DFT results

We ran r2SCAN+rVV10 on orthorhombic AgPoBr4 (Cccm) and found that its reflectance (450 nm) is 22 %, its reflectance (550 nm) is 38 %, its reflectance (633 nm) is 53 % and its reflectance (650 nm) is 55 %.
We ran DFT-r2SCAN on monoclinic Pt5Cu2 (C2/c) and found that its reflectance (450 nm) is 63 %, its reflectance (550 nm) is 67 %, its reflectance (633 nm) is 70 % and its reflectance (650 nm) is 71 %.